crystal & symmetry & method & result \\
\hline
Cs3Cu2I5 & Pnma & vdW-DF3-opt2 & volume of the conventional unit cell 1637 Å³; number of formula units Z 4 \\
Y2Te3 & C2/m & r²SCAN+D4 & volume of the conventional unit cell 1415 Å³; number of atoms in the cell 40 \\
trigonal gadolinium oxide GdO & P3m1, trigonal & r²SCAN+rVV10 & volume of the conventional unit cell 420.5 Å³; number of atoms in the cell 24 \\
LaCoPd4 & P4/mmm & GGA-PBE & unit cell volume 205.8 Å³; number of atoms in the cell 12 \\
NiMnSb2O6 & C2/c & r²SCAN+U & unit cell volume 474.4 Å³; number of atoms in the cell 40 \\
trigonal Sn$_{2}$Ge$_{3}$Pb$_{7}$ & P3m1, trigonal & rSCAN & unit cell volume 428.0 Å³; number of atoms in the cell 12; volume per atom 35.67 Å³ \\
Tl4C2SeS5 & C2 & GGA-PBEsol & unit cell volume 578.0 Å³; number of formula units Z 2; volume per atom 24.08 Å³ \\
trigonal InBP$_{2}$ & P$\bar{3}$m1, trigonal & rVV10 & volume of the unit cell 145.9 Å³; number of formula units Z 2 \\
monoclinic CaLaZn intermetallic & Cm, monoclinic & r²SCAN+SOC & volume of the conventional unit cell 183.7 Å³; number of atoms in the cell 6; volume per atom 30.62 Å³ \\
cubic Nb$_{6}$PtAu intermetallic & Pm$\bar{3}$, cubic & GGA-PBEsol & unit cell volume (8 atoms) 137.5 Å³ \\
rhombohedral Cd$_{5}$SSe$_{4}$ & R3m, rhombohedral & GGA-PBEsol & cell volume V (hexagonal axes) 825.7 Å³; number of formula units Z 3 \\
CdHg4STe4 & Imm2 & PET-OMat-S (machine-learned potential) & unit cell volume 691.1 Å³; number of formula units Z 2 \\